Formula & Space group & System & Theory & Remark & Result \\
\hline
monoclinic C10H10N2NiS8 & P21/c & - & r2SCAN+rVV10 & - & mean electron mass 3.70 m_e \\
monoclinic Cu2InCl6 & C2/c & - & r2SCAN+U+rVV10 & - & volume 23.2 Å³/atom \\
cubic Y2MnSe4 & Fd-3m & - & r2SCAN+rVV10 & - & elastic constant (C11) 79.4 GPa; elastic constant (C12) 49.9 GPa; elastic constant (C44) 25.9 GPa \\
tetragonal Li2MgTiO4 & I-4m2 & - & r2SCAN shifted to the HSE06 gap & - & refractive index at 589 nm (across c) 2.04; refractive index at 589 nm (along c) 2.16 \\
orthorhombic Ca2CdP2 & Cmc21 & holes & r2SCAN + spin-orbit coupling & - & highest power factor over relaxation time (300 K) 7.5 ×10¹⁰ W/(m K² s); highest power factor over relaxation time (600 K) 23 ×10¹⁰ W/(m K² s); highest power factor over relaxation time (900 K) 39 ×10¹⁰ W/(m K² s) \\
monoclinic K2VBr5 & C2 & - & r2SCAN+U+rVV10 & - & mean electron mass 22.00 m_e \\
tetragonal CaLa2PtO & P4/mmm & - & r2SCAN & - & density of states within about 0.2 eV of the Fermi level 0.675 states/eV per atom; Drude plasma energy (mean over directions) 4.316 eV; Drude plasma energy (in the basal plane) 4.066 eV; Drude plasma energy (along c) 4.776 eV; resistivity times mean free path, ρλ (mean over directions) 13.88 10⁻¹⁶ Ω m²; resistivity times mean free path, ρλ (in the basal plane) 15.61 10⁻¹⁶ Ω m² \\
triclinic Lu4Hf3O12 & P-1 & Cl_O, site 2i at 0.41 0.58 0.18 & r2SCAN with HSE06 band edges & further charges may be stable & unpaired electrons (charge +1) 0.00; unpaired electrons (charge 0) 1 \\
monoclinic SrCa4P8 & C2/m & - & r2SCAN & without LO-TO splitting & top optical phonon 464 cm-1 \\
trigonal Na3Li3Zn2NiO6 & P31m & - & vdW-DF2 & doubtful: the average over energy may be far from the value at the Fermi level itself, and can even change the other way & density of states within about 0.4 eV of the Fermi level 0.228 states/eV per atom \\
tetragonal CsCuSi2 & P42/mmc & - & PBEsol & - & energy of formation 0.63 eV/atom \\
C10H14MnN8O2 & P-1 & - & r2SCAN+rVV10 & - & largest spin moment within a sphere 4.19 μB \\
Ir8Ni & I4/mmm & +1% biaxial strain in the (110) plane & r2SCAN & - & density of states within about 0.2 eV of the Fermi level 1.094 states/eV per atom; energy relative to the unstrained cell 4.957 meV/atom; mean in-plane stress, positive in tension 5.659 GPa \\
rhombohedral LaY2Fe9 & R-3m & - & PBEsol & - & net moment 1.29 μB/atom \\
Rb2KCeCl8 & P-1 & - & r2SCAN+rVV10 & - & hole mass (at 14° from a) 5.1 m_e; hole mass (at 14° from b) 26 m_e \\
β-Al2TiO5 & Cmcm & P_i & the study of a defect in HSE06 (with r2SCAN's lattice and size correction) & - & defect's donor level by HSE06, below the conduction-band bottom 0.91 eV; defect's deepest level by HSE06, from the nearer band edge 2.22 eV \\
cubic In2V2O7 & Fd-3m & - & r2SCAN+U+rVV10 & - & net moment 0.18 μB/atom \\
GaN with a Si0.5Sr0.5O1.09N0.27 overlayer & - & - & r2SCAN & a learned potential made the glass & insulator density 3.593 g/cm³ \\
Zr4V2C3 & P31m & - & r2SCAN & - & density of states within about 0.2 eV of the Fermi level 0.953 states/eV per atom \\
monoclinic RbLaPd2H6 & C2/c & - & r2SCAN & - & mean electron mass 1.40 m_e \\
monoclinic Ba2UNbO6 & C2/m & - & r2SCAN+U & - & quadrupole coupling size (Nb) 15.4 MHz; highest NQR line (Nb) 2.56 MHz \\
akimotoite (MgSiO3) & R-3 & Li on Mg's site & DD-RSH-CAM & further charges may be stable & transition level above valence band (+1/0) 2.08 eV; transition level below conduction band (+1/0) 8.12 eV; transition level above valence band (0/-1) 2.41 eV; transition level below conduction band (0/-1) 7.79 eV \\
rhombohedral CuCo3Pd2Se8 & R3m & - & HSE06 & - & calculated band gap 0.00 eV \\
orthorhombic Ba3Ca3Cr2N8 & P212121 & - & r2SCAN & - & density 4.61 g/cm³ \\
MnBe2 & P63/mmc & (10-11) surface, ending in half a plane of Be over 2 Be & r2SCAN & - & surface energy 2.82 J/m2 \\
tetragonal BaCaMo2O8 & I-4 & - & r2SCAN & - & onset of strong absorption (10 per μm) 4.427 eV; reflectance at 589 nm 13.46 %; refractive index at 589 nm 2.159; extinction coefficient at 589 nm 0.000; refractive index at 193 nm 2.098; extinction coefficient at 193 nm 0.621 \\
cubic Sr3NF3 & Pm-3m & - & r2SCAN & - & bulk modulus 65 GPa \\
MgPb3Sn2Te6 & C2/m & - & r2SCAN+rVV10 & - & hole mass (harmonic mean over directions) 0.124 m_e \\
rhombohedral MgAcSiBr & R-3m & on the lattice of MgAcGeBr & RS-DDH & - & calculated smallest direct gap 1.757 eV \\
monoclinic Y2AgP2O & C2/m & conduction electrons & HSE06 + spin-orbit coupling & - & Seebeck coefficient at 300 K (doping 1e+18 per cm³) -452 μV/K; Seebeck coefficient at 300 K (doping 1e+19 per cm³) -262 μV/K; Seebeck coefficient at 300 K (doping 1e+20 per cm³) -98 μV/K; Seebeck coefficient at 300 K (doping 1e+21 per cm³) -17 μV/K \\
triclinic La4FeGa3O12 & P-1 & - & r2SCAN+U & - & mean electron mass 17.00 m_e \\
cubic ScPdZnAl & F-43m & - & r2SCAN & - & shear modulus 39.9 GPa; Young's modulus 108 GPa; Poisson ratio 0.35; density 6.34 g/cm³; hydrostatic bulk modulus 119 GPa; universal anisotropy index 1.9 \\